Calculated properties

We ran DFT-r2SCAN on the Ni-Cu compound NiCu (space group Cmmm) and found that its average volume per atom is 10.9 Å3/atom.

We ran DFT-PBEsol on Pb₃S₂Te (space group P-3m1) and found that its lowest ω_opt(Γ) (< 0 if imaginary) is 41.40 cm^-1, its mean κ_lat (T = 300 K) is 1.072 W m-1 K-1, its lattice thermal conductivity perpendicular to the c axis at 300 K is 1.072 W m-1 K-1, its κL along the c axis at 300 K is 1.070 W m-1 K-1 and its isotropic average of the lattice thermal conductivity tensor at 300 K in the absence of isotopic disorder is 1.072 W m-1 K-1.

We ran DFT-r2SCAN on SbB₃O₆ (space group C2) and found that its E above hull is 0.0 meV atom⁻¹, its cohesive energy per atom is 6.10 eV per atom, its crystallographic density Dx is 3.76 g/cm³ and its DFT+SOC formation energy is -2.281 eV per atom.

When rock-salt MgSe (space group Fm-3m) is calculated with DFT-HSE06, the ion-clamped dielectric constant is 5.89, the n is 2.43, the optical anisotropy Δn is 0.000, the sub-bandgap reflectance is 0.173 and the electronic polarizability is 6.06 Å³ per formula unit. Experiment gives MgSe (Fm-3m) an electronic permittivity of 5.95 (rock-salt) and a refractive index of 2.44 (rock salt, at 589 nm).

We ran r2SCAN with HSE06 band edges on Li on Ca's site in CaH2P2O7 (space group C2/c) (remark: further charges may be stable) and found that its FWHM at 300 K of the luminescence from electron capture by a centre of charge 0 is 1.03 eV.

We ran r2SCAN+rVV10 on Sr₈PtN₄ (strontium platinum nitride) (space group R-3m) and found that its density of states at the Fermi energy is 0.13 per eV per atom.

We ran TASK on InHgF₃ (indium mercury fluoride) (space group Pm-3m) and found that its conduction-band effective mass is 0.67 m_e.

When beta-Fe₂O₃ is calculated with r2SCAN+U, the VB1–VB2 splitting in the spin channel of the VBM is 0.00 eV.

When KVOF₄ (space group P2₁/c) is calculated with DFT-r2SCAN, the total (electronic + ionic) dielectric constant is 7.0.

When the CdSe–HgMgSe (37.5% Hg) heterointerface, (001) orientation, at the in-plane lattice constant of GaSb is calculated with HSE06+SOC, the ΔEc (Hg₀.₃₇₅Mg₀.₆₂₅Se relative to CdSe) is 0.157 eV, the ΔEv (CdSe relative to Hg₀.₃₇₅Mg₀.₆₂₅Se) is 0.112 eV, the computed Eg(CdSe) is 1.388 eV and the computed Eg(Hg₀.₃₇₅Mg₀.₆₂₅Se) is 1.657 eV.

We ran DFT-r2SCAN on BaSrCu2Se2F2 (space group P4mm) and found that its E above hull is 6 meV atom⁻¹, its cohesive energy per atom is 4.55 eV per atom and its crystallographic density Dx is 5.90 g/cm³.

When ordered Zr₀.₅Ti₀.₅O₂ (space group I4₁md) (under an applied pressure of 3 GPa) is calculated with DFT-PBEsol, the hole effective mass mh* harmonically averaged over directions is 2.041 m_e.

When HfTi₂Pt₄Sb₄ (hafnium titanium platinum antimonide) (space group C2) is calculated with DFT-PBEsol (remark: doubtful: it relaxed to a cell whose proportions differ from the given one's by over 8%), the configurational energy (I-42m ordering taken as zero) is -3.082 meV atom⁻¹.

We ran r2SCAN+rVV10 on NaGaPaCl₆ (sodium gallium protactinium chloride) (space group P-31c) and found that its protactinium site moment is 0.93 μB.

When Pb4Cd2Se5Te (space group P-3m1) is calculated with MACE-MPA-0 (machine-learned potential), the lowest ω_opt(Γ) (< 0 if imaginary) is 14.65 cm^-1.

We ran HSE06+SOC on YGaTe₃ (yttrium gallium telluride) (space group Ama2) and found that its undoped electrical conductivity over relaxation time along the a axis at 600 K is 0.0018 ×10¹⁸ per Ω m s, its undoped electrical conductivity over relaxation time along the a axis at 900 K is 0.048 ×10¹⁸ per Ω m s, its σb/τ (undoped, 600 K) is 0.00032 ×10¹⁸ per Ω m s, its σb/τ (undoped, 900 K) is 0.0074 ×10¹⁸ per Ω m s, its intrinsic electrical conductivity in the c direction divided by the relaxation time at 600 K is 0.00068 ×10¹⁸ per Ω m s and its intrinsic electrical conductivity in the c direction divided by the relaxation time at 900 K is 0.021 ×10¹⁸ per Ω m s.